First-principles data

| crystal | space group | method | result |
|---|---|---|---|
| Ni2CoMn | P4/mmm | DFT (r2SCAN) | conventional cell volume (Z = 1) 45.64 Å³; volume per atom 11.41 Å³ |
| In6Sb5N | P31m | DFT (r2SCAN) | conventional cell volume 370.9 Å³; number of formula units Z 1; volume per atom 30.91 Å³ |
| Ga2AlPAs2 | Imm2 | DFT (r2SCAN) | conventional cell volume (12 atoms) 263.2 Å³ |
| GaSc2O4 | P-3 | DFT (r2SCAN) | conventional cell volume (63 atoms) 761.0 Å³ |